Computed values

DFT (r2SCAN) run on Ti2WC2 (R3m, #160) finished: ΔE_f = -0.76 eV atom⁻¹
r2SCAN+U+rVV10 run on RbAg2MoBr8 (P-1, #2) finished: electric field gradient V_zz at Mo = 7.00 ×10²¹ V/m², η of the EFG at Mo = 0.20, magnitude of C_Q(Mo) = 3.73 MHz, highest nuclear quadrupole resonance frequency of molybdenum = 1.11 MHz